Calculated properties

Crystal  Space group  System  Theory  Calculated band gap [eV]
GaBP2  P3m1  +1.6% biaxial strain in the (11-20) plane  HSE06  0.85
ordered SnVS<sub>0.5</sub>Te<sub>3.5</sub>  P3m1, no. 156  -  rev-vdW-DF2  0.00
ordered Cd<sub>0.4</sub>Zn<sub>0.6</sub>S<sub>0.2</sub>Se<sub>0.8</sub>  R3m, no. 160  (11-20) in-plane biaxial strain of -3%  HSE06  1.84
LiNbWO<sub>6</sub>  P-42<sub>1</sub>m, no. 113  -  r²SCANh  3.73